Calculated properties

monoclinic Pt2Ni5 (space group C2/m) by MACE-MPA-0 (machine-learned potential) -> cell volume 173.6 Å³, number of formula units Z 2
spinel Li2MoO4 by HSE06 hybrid DFT -> unit-cell volume 599.7 Å³, number of atoms in the cell 56, volume per atom 10.71 Å³
trigonal HfZrSnSe6 (space group P312) by HSE06+D3(BJ) -> volume of the unit cell (Z = 1) 218.5 Å³, volume per atom 24.28 Å³
VGeAs (space group I4mm) by HSE06 hybrid DFT -> unit cell volume 85.95 Å³, number of atoms in the cell 6